Computed values

Within MACE-MPA-0 (machine-learned potential), CdCuGeO4 [Pmc21] is found to have a unit-cell volume of 161.5 Å³ and a number of atoms in the cell of 14.

Within DFT-LDA, PbSn5C4Ge2 [P1] is found to have a cell volume (12 atoms) of 226.6 Å³.

MoTi3Y2O12 [P2_1/c] was studied in r2SCAN meta-GGA, where its unit-cell volume (72 atoms) equals 823.0 Å³ and its volume per atom equals 11.43 Å³.

CsCl-type IrSc was studied in MS2, where its volume of the unit cell (Z = 1) equals 32.80 Å³.

Ho(CH3ON)2(HCO2)3 [C2] was studied in r2SCAN meta-GGA, where its unit cell volume equals 487.5 Å³ and its number of atoms in the cell equals 50.

α-AlLiO2 was studied in rigid-ion Morse (force field), where its conventional cell volume (hexagonal axes) equals 95.34 Å³ and its number of atoms in the cell equals 12.

Within r2SCAN meta-GGA, Al2Zr [P6/mmm] is found to have a cell volume V of 53.81 Å³, a number of atoms in the cell of 3 and a volume per atom of 17.94 Å³.

Within SevenNet-l3i5 (machine-learned potential), Co8AlMo2Ti [P3m1] is found to have a volume of the unit cell (Z = 1) of 145.3 Å³.

MoTiSi2 [Pmmm] was studied in DFT (PBE), where its volume of the unit cell (Z = 1) equals 57.75 Å³.

CdS [P3m1] was studied in DFT-LDA, where its cell volume V (20 atoms) equals 473.2 Å³.

Fe3Co2Ni [P4mm] was studied in MEAM (force field), where its unit cell volume (Z = 1) equals 68.67 Å³ and its volume per atom equals 11.44 Å³.

Ag3Cs2FrSb2 [R-3m] was studied in r2SCAN meta-GGA, where its unit cell volume (hexagonal axes, 24 atoms) equals 913.3 Å³.

Nb5MnRh4 [P4/mmm] was studied in r2SCAN meta-GGA, where its volume of the conventional unit cell equals 154.1 Å³, its number of atoms in the cell equals 10 and its volume per atom equals 15.41 Å³.

Within r2SCAN meta-GGA, ZnCdMg2Te4 [P-4m2] is found to have a volume of the unit cell of 262.5 Å³, a number of formula units Z of 1 and a volume per atom of 32.82 Å³.

Within DFT (PBEsol), ZnCd4Mg2Se7 [R3m] is found to have a volume of the unit cell (hexagonal axes) of 1124 Å³ and a number of atoms in the cell of 42.

Within MEAM (force field), CoCu [P-3m1] is found to have a volume of the conventional unit cell (Z = 2) of 45.92 Å³.

PdSiTe [Pca2_1] was studied in SOGGA, where its cell volume V equals 231.6 Å³, its number of atoms in the cell equals 12 and its volume per atom equals 19.30 Å³.

Within r2SCAN+rVV10, Ni2O(SO4)2·9H2O [P1] is found to have a volume of the unit cell of 338.0 Å³ and a number of formula units Z of 1.

RhCuO2 [C2/m] was studied in DFT (PBEsol), where its cell volume V equals 92.28 Å³, its number of formula units Z equals 2 and its volume per atom equals 11.53 Å³.

Within DFT (PBEsol), AlCuSTe [Ama2] is found to have a volume of the conventional unit cell of 710.1 Å³ and a number of formula units Z of 8.

Zr6C5 [C2/m] was studied in r2SCAN meta-GGA, where its unit cell volume equals 315.5 Å³ and its number of formula units Z equals 2.

Within r2SCAN meta-GGA, YScZnIn [P4/nmm] is found to have a cell volume V of 180.1 Å³, a number of atoms in the cell of 8 and a volume per atom of 22.51 Å³.

monoclinic Ni3Ta was studied in BLYP, where its cell volume equals 206.4 Å³ and its number of formula units Z equals 4.

Al2ZnAu4Mg [R-3m] was studied in r2SCAN meta-GGA, where its unit cell volume (hexagonal axes, 24 atoms) equals 389.8 Å³.

fluorite-type CrO2 [Fm-3m] was studied in DFT (PBEsol), where its unit cell volume (12 atoms) equals 100.8 Å³ and its volume per atom equals 8.401 Å³.

InIrLa2C [P4/mmm] was studied in r2SCAN meta-GGA, where its cell volume V (Z = 1) equals 117.5 Å³.

Within DFT (PBEsol), Al2Co3Si3O12 garnet is found to have a unit cell volume of 1488 Å³, a number of atoms in the cell of 160 and a volume per atom of 9.300 Å³.

RhPBr2 [P3m1] was studied in r2SCAN+rVV10, where its conventional cell volume equals 87.52 Å³ and its number of formula units Z equals 1.

Within r2SCAN meta-GGA, Hg2SO4 [P2/c] is found to have a unit cell volume of 236.7 Å³ and a number of formula units Z of 2.

Ru3Ti2P2 [R3m] was studied in PBEsol+U, where its cell volume V (hexagonal axes, Z = 3) equals 292.1 Å³.

Ti2N2F [I4/mmm] was studied in r2SCAN meta-GGA, where its volume of the unit cell (Z = 2) equals 105.0 Å³.

Within DFT (PBEsol), ScYS3 [R3c] is found to have a conventional cell volume (hexagonal axes) of 670.8 Å³ and a number of formula units Z of 6.